Simulation summary

When Zr2AgAu (space group P4mm) is calculated with r2SCAN meta-GGA, the permittivity at 633 nm (ε1) is 10 and the permittivity at 633 nm (ε2) is 26.
When KHf4CN4 (space group R-3m) is calculated with r2SCAN meta-GGA, the permittivity at 633 nm (ε1) is 1.6 and the permittivity at 633 nm (ε2) is 5.0.
We ran r²SCAN+rVV10 on RbHgTe (space group Imm2) and found that its permittivity at 633 nm (ε1) is 6.1 and its permittivity at 633 nm (ε2) is 5.5.